* CaCu3Mn2Ti2O12 (Im-3, #204), disordered solid solution: r²SCAN+U heat of mixing -1.1 meV/atom, ΔH_mix/[x(1 − x)] -0.022 eV per shared site, net spin magnetic moment per atom 0.15 μ_B/atom, theoretical density 5.37 g/cc, volume in excess of the Vegard's law prediction 0.0 %
* tetragonal intermetallic Ba2Ga (I4/mmm, #139): r²SCAN+rVV10 DOS(E_F) 0.65 per eV per atom
* orthorhombic barium lanthanum selenide (BaLa3Se4) (Cmmm, #65): r²SCAN+rVV10 calculated energy band gap 0.00 eV
* tetragonal neptunium rhodium silicide (NpRh2Si2) (I4/mmm, #139): DFT (r2SCAN) shortest Rh–Si bond length 2.41 Å, shortest Np–Si bond length 3.13 Å
* hexagonal intermetallic ScZrNi4In2 (P-6m2, #187): DFT (r2SCAN) average net Bader charge per Sc atom 1.57 e, average net Bader charge per Zr atom 1.59 e, average net Bader charge per Ni atom -0.81 e, average net Bader charge per In atom 0.05 e
* tetragonal barium copper aluminum silicide (Ba2CuAl4Si3) (P-4m2, #115): DFT (r2SCAN) EFG tensor eigenvalue V_zz for Ba -3.46 ×10²¹ V/m², EFG asymmetry parameter η at the Ba site 0.46, modulus of the barium nuclear quadrupole coupling e²Qq/h 19.7 MHz, highest Ba NQR frequency 10.2 MHz, EFG tensor eigenvalue V_zz for Cu -4.58 ×10²¹ V/m², EFG asymmetry parameter η at the Cu site 0.00
* hexagonal intermetallic Sc3Ni2IrAl3 (P-62m, #189): DFT (r2SCAN) optical reflectivity R at 450 nm 48 %, optical reflectivity R at 550 nm 57 %, optical reflectivity R at 633 nm 52 %, optical reflectivity R at 650 nm 51 %
* tetragonal ordered GaSb0.75As0.25 (I-42m, #121): r²SCAN+SOC (remark: The undoped crystal's own electrons and holes change the coefficient by 10 μV/K or more up to 10¹⁸ per cm³ at 600 K and up to 10¹⁹ at 900 K, and the second set's often at heavier doping and lower temperature too. Those values, of which some even have their sign reversed, hang on the gap, and on giving electrons and holes the same relaxation time. r2SCAN usually makes a gap too narrow. HSE06 gives these bands a gap of 0.73 eV) intrinsic σ/τ along the a axis at 300 K 0.0013 ×10¹⁸ per Ω m s, intrinsic σ/τ along the a axis at 600 K 0.10 ×10¹⁸ per Ω m s, intrinsic σ/τ along the a axis at 900 K 0.65 ×10¹⁸ per Ω m s, undoped conductivity σ along lattice vector c divided by scattering time τ at 300 K 0.0012 ×10¹⁸ per Ω m s, undoped conductivity σ along lattice vector c divided by scattering time τ at 600 K 0.10 ×10¹⁸ per Ω m s, undoped conductivity σ along lattice vector c divided by scattering time τ at 900 K 0.60 ×10¹⁸ per Ω m s
* K (110)–LaOCl (001) (matlockite type) interface: r²SCAN+rVV10 interfacial spacing d 3.02 Å
* MnPd2In (Fm-3m): PBEsol+DMFT largest persistent d-electron local moment in the paramagnet 4.014 Bohr magnetons, largest instantaneous d-shell moment m_inst 4.091 Bohr magnetons
* orthorhombic calcium manganese nitride (Ca7MnN6) (Pbcn, #60): DFT (r2SCAN) electron density-of-states effective mass 4.6 m_e, conduction-band effective DOS at 300 K 2.4e+20 per cm³, splitting between the lowest CB and the next like-spin CB 0.00 eV, effective mass of holes 7.7 m_e, valence band DOS mass 6.2 m_e, valence band effective density of states N_v at 300 K 3.9e+20 per cm³
* SrCmIO6 (P-31c): r²SCAN shifted to the HSE06 gap RI (long-wavelength limit) 1.83, ε_∞ 3.37, real part of the complex refractive index at 589 nm 1.87, optical anisotropy Δn in the long-wavelength limit 0.100, refractive-index anisotropy at 589 nm 0.109, Abbe's number 38
* cubic copper tungsten oxide (Cu3WO6) (Pa-3, #205), (110) surface: DFT (r2SCAN) surface formation energy 0.67 J m-2
* Ba8AgAu2 (C2/m): DFT (r2SCAN) saturation magnetic polarisation J_s 0.008 T, electron spin polarisation at ε_F 9 %
* cubic cerium arsenide (CeAs) (Fm-3m, #225): r²SCAN+rVV10 total magnetic moment per atom 0.47 μ_B/atom
* Ba3SrSb2O9 (P-1), Sr on Ba's site, site 2i at 0.01 1.0 0.25, in the growth that favours it most: r²SCAN with HSE06 band edges formation energy in the 0 charge state with the Fermi level at the valence band maximum 0.04 eV, formation energy in the -1 charge state with the Fermi level at the valence band maximum 5.03 eV, formation energy in the -2 charge state with the Fermi level at the valence band maximum 8.92 eV